Computed values

We ran HSE06 with spin–orbit coupling on holes in Zn4B6O13 [I-43m] and found that its largest ratio of power factor to scattering time at 300 K is 23 ×10¹⁰ W/(m K² s), its largest ratio of power factor to scattering time at 600 K is 27 ×10¹⁰ W/(m K² s) and its largest ratio of power factor to scattering time at 900 K is 27 ×10¹⁰ W/(m K² s). When holes in SrSnSiS4 [P21/m] is calculated with HSE06 with spin–orbit coupling, the largest ratio of power factor to scattering time at 300 K is 8.5 ×10¹⁰ W/(m K² s), the largest ratio of power factor to scattering time at 600 K is 21 ×10¹⁰ W/(m K² s) and the largest ratio of power factor to scattering time at 900 K is 28 ×10¹⁰ W/(m K² s). We ran HSE06 with spin–orbit coupling on p-type carriers in tetragonal Ag₃SbO₄ [P4₁22, No. 91] and found that its largest ratio of power factor to scattering time at 300 K is 9.6 ×10¹⁰ W/(m K² s), its largest ratio of power factor to scattering time at 600 K is 17 ×10¹⁰ W/(m K² s) and its largest ratio of power factor to scattering time at 900 K is 18 ×10¹⁰ W/(m K² s). We ran r2SCAN with spin–orbit coupling on free carriers (electrons) in tetragonal MgHgTe₂ [I4̄2d, No. 122] and found that its largest ratio of power factor to scattering time at 300 K is 1.3 ×10¹⁰ W/(m K² s), its largest ratio of power factor to scattering time at 600 K is 3.7 ×10¹⁰ W/(m K² s) and its largest ratio of power factor to scattering time at 900 K is 11 ×10¹⁰ W/(m K² s). When electrons in C6H6BrCdNO3 [P-1] is calculated with HSE06 with spin–orbit coupling, the largest ratio of power factor to scattering time at 300 K is 5.5 ×10¹⁰ W/(m K² s), the largest ratio of power factor to scattering time at 600 K is 6.4 ×10¹⁰ W/(m K² s) and the largest ratio of power factor to scattering time at 900 K is 6.0 ×10¹⁰ W/(m K² s). When p-type carriers in baryte (BaSO₄) is calculated with HSE06 with spin–orbit coupling (remark: The holes are so heavy that they may hop rather than move in bands, which the calculation assumes), the largest ratio of power factor to scattering time at 300 K is 8.8 ×10¹⁰ W/(m K² s), the largest ratio of power factor to scattering time at 600 K is 11 ×10¹⁰ W/(m K² s) and the largest ratio of power factor to scattering time at 900 K is 12 ×10¹⁰ W/(m K² s). We ran HSE06 with spin–orbit coupling on electrons in Sr2MgCrN4 [Pmmn] and found that its largest ratio of power factor to scattering time at 300 K is 8.2 ×10¹⁰ W/(m K² s), its largest ratio of power factor to scattering time at 600 K is 17 ×10¹⁰ W/(m K² s) and its largest ratio of power factor to scattering time at 900 K is 26 ×10¹⁰ W/(m K² s). We ran HSE06 with spin–orbit coupling on p-type carriers in monoclinic BaIn₂As₂ [P2/m, No. 10] and found that its largest ratio of power factor to scattering time at 300 K is 4.0 ×10¹⁰ W/(m K² s), its largest ratio of power factor to scattering time at 600 K is 9.1 ×10¹⁰ W/(m K² s) and its largest ratio of power factor to scattering time at 900 K is 15 ×10¹⁰ W/(m K² s). When free carriers (electrons) in nevskite (BiSe) is calculated with r2SCAN with spin–orbit coupling (remark: The undoped crystal's own electrons and holes change the coefficient by 10 μV/K or more up to 10²⁰ per cm³ at 300 K, up to 10²⁰ at 600 K and up to 10²⁰ at 900 K, and the second set's often at heavier doping and lower temperature too. Those values hang on the overlap, and on giving electrons and holes the same relaxation time. r2SCAN can close a real gap. HSE06 gives these bands no gap), the largest ratio of power factor to scattering time at 300 K is 5.9 ×10¹⁰ W/(m K² s). We ran HSE06 with spin–orbit coupling on electrons in NH4BPO4F [P213] and found that its largest ratio of power factor to scattering time at 300 K is 3.1 ×10¹⁰ W/(m K² s), its largest ratio of power factor to scattering time at 600 K is 8.8 ×10¹⁰ W/(m K² s) and its largest ratio of power factor to scattering time at 900 K is 16 ×10¹⁰ W/(m K² s). When free carriers (electrons) in tetragonal Zr₃Ni₄Sb₂As₂ [I4̄2m, No. 121] is calculated with HSE06 with spin–orbit coupling, the maximum S²σ/τ at 300 K for abs(S) ≥ 100 μV/K is 10 ×10¹⁰ W/(m K² s). We ran hybrid DFT (HSE06) on free carriers (electrons) in double perovskite Sr₂NdTaO₆ and found that its maximum S²σ/τ at 300 K for abs(S) ≥ 100 μV/K is 4.2 ×10¹⁰ W/(m K² s). When p-type carriers in tetragonal Ag₂HgSnS₄ [I4̄2m, No. 121] is calculated with r2SCAN with spin–orbit coupling (remark: The undoped crystal's own electrons and holes change the coefficient by 10 μV/K or more up to 10¹⁹ per cm³ at 600 K and up to 10²⁰ at 900 K, and the second set's often at heavier doping and lower temperature too. Those values, of which some even have their sign reversed, hang on the gap, and on giving electrons and holes the same relaxation time. r2SCAN usually makes a gap too narrow. HSE06 gives these bands a gap of 0.96 eV), the largest ratio of power factor to scattering time at 300 K is 14 ×10¹⁰ W/(m K² s), the largest ratio of power factor to scattering time at 600 K is 43 ×10¹⁰ W/(m K² s) and the largest ratio of power factor to scattering time at 900 K is 65 ×10¹⁰ W/(m K² s). We ran r2SCAN with spin–orbit coupling on free carriers (electrons) in monoclinic ZnC₂O₄ [P2₁/c, No. 14] and found that its largest ratio of power factor to scattering time at 300 K is 23 ×10¹⁰ W/(m K² s), its largest ratio of power factor to scattering time at 600 K is 35 ×10¹⁰ W/(m K² s) and its largest ratio of power factor to scattering time at 900 K is 37 ×10¹⁰ W/(m K² s). We ran HSE06 with spin–orbit coupling on p-type carriers in β-GaO(OH) and found that its largest ratio of power factor to scattering time at 300 K is 18 ×10¹⁰ W/(m K² s), its largest ratio of power factor to scattering time at 600 K is 39 ×10¹⁰ W/(m K² s) and its largest ratio of power factor to scattering time at 900 K is 59 ×10¹⁰ W/(m K² s). When p-type carriers in monoclinic La₄N₂Te₂S [C2/m, No. 12] is calculated with HSE06 with spin–orbit coupling, the largest ratio of power factor to scattering time at 300 K is 6.3 ×10¹⁰ W/(m K² s), the largest ratio of power factor to scattering time at 600 K is 18 ×10¹⁰ W/(m K² s) and the largest ratio of power factor to scattering time at 900 K is 29 ×10¹⁰ W/(m K² s). When free carriers (electrons) in chalcopyrite InAlAs₂ is calculated with r2SCAN with spin–orbit coupling, the maximum S²σ/τ at 300 K for abs(S) ≥ 100 μV/K is 1.2 ×10¹⁰ W/(m K² s). When holes in KGaH4 [Pnma] is calculated with HSE06 with spin–orbit coupling, the largest ratio of power factor to scattering time at 300 K is 17 ×10¹⁰ W/(m K² s), the largest ratio of power factor to scattering time at 600 K is 33 ×10¹⁰ W/(m K² s) and the largest ratio of power factor to scattering time at 900 K is 40 ×10¹⁰ W/(m K² s). When free carriers (electrons) in triclinic GaSe₂ [P1̄, No. 2] is calculated with r2SCAN with spin–orbit coupling (remark: The undoped crystal's own electrons and holes change the coefficient by 10 μV/K or more up to 10¹⁸ per cm³ at 900 K, and the second set's often at heavier doping and lower temperature too. Those values hang on the gap, and on giving electrons and holes the same relaxation time. r2SCAN usually makes a gap too narrow. HSE06 gives these bands a gap of 1.34 eV), the largest ratio of power factor to scattering time at 300 K is 5.8 ×10¹⁰ W/(m K² s), the largest ratio of power factor to scattering time at 600 K is 18 ×10¹⁰ W/(m K² s) and the largest ratio of power factor to scattering time at 900 K is 42 ×10¹⁰ W/(m K² s). We ran r2SCAN with spin–orbit coupling on p-type carriers in orthorhombic BiScO₄ [Cmmm, No. 65] (remark: The undoped crystal's own electrons and holes change the coefficient by 10 μV/K or more up to 10¹⁹ per cm³ at 900 K, and the second set's often at heavier doping and lower temperature too. Those values, of which some even have their sign reversed, hang on the gap, and on giving electrons and holes the same relaxation time. r2SCAN usually makes a gap too narrow. HSE06 gives these bands a gap of 1.80 eV) and found that its largest ratio of power factor to scattering time at 300 K is 5.3 ×10¹⁰ W/(m K² s), its largest ratio of power factor to scattering time at 600 K is 14 ×10¹⁰ W/(m K² s) and its largest ratio of power factor to scattering time at 900 K is 27 ×10¹⁰ W/(m K² s). When holes in SnI2 [C2/m] is calculated with r2SCAN with spin–orbit coupling, the largest ratio of power factor to scattering time at 300 K is 7.7 ×10¹⁰ W/(m K² s), the largest ratio of power factor to scattering time at 600 K is 16 ×10¹⁰ W/(m K² s) and the largest ratio of power factor to scattering time at 900 K is 19 ×10¹⁰ W/(m K² s). When free carriers (electrons) in tetragonal NH₄AgMoS₄ [I4̄, No. 82] is calculated with r2SCAN with spin–orbit coupling (remark: The undoped crystal's own electrons and holes change the coefficient by 10 μV/K or more up to 10¹⁸ per cm³ at 900 K, and the second set's often at heavier doping and lower temperature too. Those values hang on the gap, and on giving electrons and holes the same relaxation time. r2SCAN usually makes a gap too narrow. HSE06 gives these bands a gap of 2.02 eV), the largest ratio of power factor to scattering time at 300 K is 8.9 ×10¹⁰ W/(m K² s), the largest ratio of power factor to scattering time at 600 K is 24 ×10¹⁰ W/(m K² s) and the largest ratio of power factor to scattering time at 900 K is 31 ×10¹⁰ W/(m K² s). When holes in ZnBeS2 [Pna21] is calculated with HSE06 with spin–orbit coupling, the largest ratio of power factor to scattering time at 300 K is 8.7 ×10¹⁰ W/(m K² s), the largest ratio of power factor to scattering time at 600 K is 29 ×10¹⁰ W/(m K² s) and the largest ratio of power factor to scattering time at 900 K is 52 ×10¹⁰ W/(m K² s). When free carriers (electrons) in triclinic ZnMoO₄ is calculated with r2SCAN with spin–orbit coupling (remark: The electrons are so heavy that they may hop rather than move in bands, which the calculation assumes), the largest ratio of power factor to scattering time at 300 K is 5.1 ×10¹⁰ W/(m K² s) and the largest ratio of power factor to scattering time at 600 K is 6.3 ×10¹⁰ W/(m K² s).